r2SCAN+rVV10 predicts that SrLa$_{4}$Se$_{5}$ (space group I4/mmm) (remark: metallic, and in good metals electrons carry most of the heat) has a K/G of 1.99, a longitudinal acoustic velocity of 4.36 km s⁻¹, a v$_{t}$ of 2.39 km s⁻¹, a mean sound velocity v$_{m}$ of 2.67 km s⁻¹, a characteristic Debye temperature Θ of 260 K and a minimum lattice contribution to the thermal conductivity of 0.55 W m⁻¹ K⁻¹.

r2SCAN meta-GGA gives YSc$_{2}$MgZn$_{4}$ (space group R$\bar{3}$m) (remark: metallic, and in good metals electrons carry most of the heat) a K/G of 2.07, a longitudinal acoustic velocity of 4.81 km s⁻¹, a v$_{t}$ of 2.61 km s⁻¹, a mean sound velocity v$_{m}$ of 2.91 km s⁻¹, a characteristic Debye temperature Θ of 323 K and a minimum lattice contribution to the thermal conductivity of 0.78 W m⁻¹ K⁻¹.

r2SCAN meta-GGA gives TiAu4Zn (space group C2/m) (remark: metallic, and in good metals electrons carry most of the heat) a K/G of 4.20, a longitudinal acoustic velocity of 3.62 km s⁻¹, a v$_{t}$ of 1.54 km s⁻¹, a mean sound velocity v$_{m}$ of 1.74 km s⁻¹, a characteristic Debye temperature Θ of 203 K and a minimum lattice contribution to the thermal conductivity of 0.57 W m⁻¹ K⁻¹.

r2SCAN meta-GGA gives Y$_{6}$C$_{3}$OS$_{2}$ (space group C2/m) a K/G of 1.43, a longitudinal acoustic velocity of 6.66 km s⁻¹, a v$_{t}$ of 4.00 km s⁻¹, a mean sound velocity v$_{m}$ of 4.43 km s⁻¹, a characteristic Debye temperature Θ of 504 K and a minimum lattice contribution to the thermal conductivity of 1.2 W m⁻¹ K⁻¹.